First-principles data

According to PBEsol, Ge1 Pb3 S2 Se2 in Cmmm has a cell volume V (16 atoms) of 405.9 Å³ and a volume per atom of 25.37 Å³.
According to MACE-MPA-0 (machine-learned potential), Nb1 O6 Pb2 Sn1 in P4/mmm has a cell volume V of 140.3 Å³, a number of formula units Z of 1 and a volume per atom of 14.03 Å³.
At the PET-OMat-S (machine-learned potential) level, Au1 Hf2 in I4/mmm shows a cell volume V (6 atoms) of 123.3 Å³.
According to PBEsol, Br1 I2 K1 Sn1 in P4/mmm has a cell volume V of 213.5 Å³, a number of formula units Z of 1 and a volume per atom of 42.69 Å³.
At the LDA level, kesterite CZTS shows a cell volume V of 304.0 Å³ and a number of formula units Z of 2.
According to r2SCAN+rVV10, Hg3 Mg1 S4 in P-43m has a cell volume V of 198.2 Å³ and a number of formula units Z of 1.
According to PET-MAD-S 1.6 (machine-learned potential), ordered Mg<sub>0.6</sub>Hg<sub>0.4</sub>Se in I-4m2 has a cell volume V (20 atoms) of 554.3 Å³.
According to PBE, wurtzite ZnO in P63mc has a cell volume V of 49.65 Å³, a number of formula units Z of 2 and a volume per atom of 12.41 Å³.
At the SevenNet-0 (machine-learned potential) level, YPtPO in P4/nmm (remark: doubtful: it relaxed to a cell whose proportions differ from the given one's by over 8%) shows a cell volume V (Z = 2) of 136.2 Å³.
At the r2SCAN level, CaCoSiO4 in Pnma shows a cell volume V of 341.6 Å³ and a number of atoms in the cell of 28.
According to PBE, CoNi3Si8 in C2/m has a cell volume V of 316.2 Å³ and a number of formula units Z of 2.
According to revPBE, lanthanum yttrium oxide (LaYO<sub>3</sub>) in P3m1 has a cell volume V of 77.70 Å³ and a number of formula units Z of 1.
According to r2SCAN, Cs1 Hg1 S1 in I4/mmm has a cell volume V of 570.8 Å³ and a number of formula units Z of 4.
At the GFN1-xTB (tight binding) level, Pt1 Se1 in P6<sub>3</sub>/mmc shows a cell volume V (Z = 2) of 79.12 Å³.
At the PBEsol+D3(BJ) level, Ba1 O6 Se1 Sr1 Zn1 in F-43m shows a cell volume V of 472.2 Å³, a number of atoms in the cell of 40 and a volume per atom of 11.80 Å³.
According to r2SCAN, Al4 As1 Ga2 N5 in P3m1 has a cell volume V (12 atoms) of 147.2 Å³.
At the r2SCAN level, Ca1 Ga4 Pd1 Rh2 in R-3m shows a cell volume V (hexagonal axes, 24 atoms) of 411.6 Å³.
At the rVV10 level, beta-germanium telluride shows a cell volume V of 226.3 Å³ and a number of atoms in the cell of 8.
According to PET-MAD-S 1.6 (machine-learned potential), fluorite CdF2 in Fm-3m has a cell volume V of 155.9 Å³ and a number of atoms in the cell of 12.
At the EAM (force field) level, Cu2 Fe2 Ni1 in Immm shows a cell volume V of 116.7 Å³, a number of atoms in the cell of 10 and a volume per atom of 11.67 Å³.
At the r2SCAN+rVV10 level, Sn2Sb2Te5 in P-3m1 shows a cell volume V (9 atoms) of 290.7 Å³.
At the r2SCAN level, Ag9 Li1 in Pmmm shows a cell volume V (Z = 1) of 170.6 Å³.
According to PBE, Fe2 Mn1 Sb2 Ti1 in P-4m2 has a cell volume V (6 atoms) of 100.8 Å³ and a volume per atom of 16.80 Å³.
According to r2SCAN, ZrTa2C2 in R-3m has a cell volume V (hexagonal axes) of 202.3 Å³, a number of atoms in the cell of 15 and a volume per atom of 13.49 Å³.